Computed values

When the Nᵢ defect in a-Al₂SiO₅ (avg. over sites) is calculated with r²SCAN (remark: the same calculation in HSE06 failed its lab check; a learned potential made the glass), the donor level (0/+) above E_v is 0.97 eV, the acceptor ionization energy (-/0) is 2.09 eV, the double acceptor level (2-/-) above E_v is 2.33 eV and the transition level (2-/0) above E_v is 2.21 eV.